First-principles data

[r2SCAN] CaZn2Al3 (P6/mmm): quadrupole coupling size (Zn) = 12.2 MHz, highest NQR line (Zn) = 3.65 MHz, field gradient Vzz (Al) = 0.25 ×10²¹ V/m², field gradient's asymmetry (Al) = 0.10, quadrupole coupling size (Al) = 0.892 MHz, highest NQR line (Al) = 0.267 MHz
[r2SCAN] MgAu6In (I4/mmm, tetragonal): quadrupole coupling size (In) = 22.8 MHz, highest NQR line (In) = 3.80 MHz
[r2SCAN+U] LaCeAl2O6 (R32, rhombohedral): quadrupole coupling size (Al) = 0.225 MHz, highest NQR line (Al) = 0.066 MHz
[r2SCAN+rVV10] HoSCl (Pmmn): quadrupole coupling size (Cl) = 7.13 MHz, highest NQR line (Cl) = 3.80 MHz
[r2SCAN] Zn(AsF6)F (Imma, orthorhombic): quadrupole coupling size (As) = 68.4 MHz, highest NQR line (As) = 34.2 MHz
[r2SCAN] Eu2GeB2O8 (Pbcn): quadrupole coupling size (B) = 0.513 MHz, highest NQR line (B) = 0.263 MHz
[r2SCAN] NiRuP (P4/nmm, tetragonal): quadrupole coupling size (Ru) = 28.5 MHz, highest NQR line (Ru) = 8.23 MHz
[r2SCAN] TaPdGe (Pnma): quadrupole coupling size (Pd) = 32.1 MHz, highest NQR line (Pd) = 9.25 MHz, field gradient Vzz (Ge) = 2.47 ×10²¹ V/m², field gradient's asymmetry (Ge) = 0.23, quadrupole coupling size (Ge) = 11.7 MHz, highest NQR line (Ge) = 1.94 MHz
[r2SCAN] LaHfZrN3 (P21/m, monoclinic): quadrupole coupling size (Hf) = 1241 MHz, highest NQR line (Hf) = 256 MHz, field gradient Vzz (Zr) = 4.83 ×10²¹ V/m², field gradient's asymmetry (Zr) = 0.41, quadrupole coupling size (Zr) = 20.6 MHz, highest NQR line (Zr) = 5.98 MHz
[r2SCAN] LaCu9Al4 (I4/mcm, tetragonal): quadrupole coupling size (Al) = 4.22 MHz, highest NQR line (Al) = 1.22 MHz
[r2SCAN] InAlF4 (I4/mcm): quadrupole coupling size (Al) = 7.38 MHz, highest NQR line (Al) = 2.21 MHz
[r2SCAN] Nd2InGe2 (P4/mbm, tetragonal): quadrupole coupling size (Ge) = 52.3 MHz, highest NQR line (Ge) = 8.70 MHz
[r2SCAN] CaMg2AgAu4 (R-3m): quadrupole coupling size (Mg) = 7.56 MHz, highest NQR line (Mg) = 2.27 MHz, field gradient Vzz (Ag) = -1.28 ×10²¹ V/m², field gradient's asymmetry (Ag) = 0.00
[r2SCAN+rVV10] C2H7ClN4S (P21/c, monoclinic): quadrupole coupling size (Cl) = 3.74 MHz, highest NQR line (Cl) = 2.06 MHz
[r2SCAN] Na3AsSO3·7H2O (P21, monoclinic): quadrupole coupling size (S) = 35.2 MHz, highest NQR line (S) = 17.6 MHz
[r2SCAN+U] NaTiF4 (Pbcn, orthorhombic): quadrupole coupling size (Ti) = 16.0 MHz, highest NQR line (Ti) = 3.42 MHz
[r2SCAN+rVV10] C14H12ClIN2O3 (P-1, triclinic): quadrupole coupling size (Cl) = 68.1 MHz, highest NQR line (Cl) = 34.2 MHz
[r2SCAN] Sc2TiZn3 (P4/mmm): quadrupole coupling size (Ti) = 5.51 MHz, highest NQR line (Ti) = 1.10 MHz
[r2SCAN+rVV10] ScInSe3 (Cmc21, orthorhombic): quadrupole coupling size (In) = 264 MHz, highest NQR line (In) = 43.8 MHz
[r2SCAN] Hf2Ni2Cu (Immm, orthorhombic): quadrupole coupling size (Ni) = 18.7 MHz, highest NQR line (Ni) = 9.57 MHz, field gradient Vzz (Cu) = 6.58 ×10²¹ V/m², field gradient's asymmetry (Cu) = 0.84, quadrupole coupling size (Cu) = 35.0 MHz, highest NQR line (Cu) = 19.5 MHz
[r2SCAN+rVV10] MnCr2GeTe6 (R3, rhombohedral): quadrupole coupling size (Ge) = 7.24 MHz, highest NQR line (Ge) = 1.21 MHz
[r2SCAN] Ru2Ga (I4/mmm): quadrupole coupling size (Ga) = 31.1 MHz, highest NQR line (Ga) = 15.6 MHz
[r2SCAN] MgGa2SiN4 (I-42m): quadrupole coupling size (Ga) = 4.40 MHz, highest NQR line (Ga) = 2.20 MHz, field gradient Vzz (Si) = -0.76 ×10²¹ V/m², field gradient's asymmetry (Si) = 0.00, field gradient Vzz (N) = -3.60 ×10²¹ V/m², field gradient's asymmetry (N) = 0.24
[r2SCAN] Zr2Co2Zn (P4/mbm): quadrupole coupling size (Co) = 30.2 MHz, highest NQR line (Co) = 5.94 MHz, field gradient Vzz (Zn) = 4.38 ×10²¹ V/m², field gradient's asymmetry (Zn) = 0.11, quadrupole coupling size (Zn) = 12.9 MHz, highest NQR line (Zn) = 3.87 MHz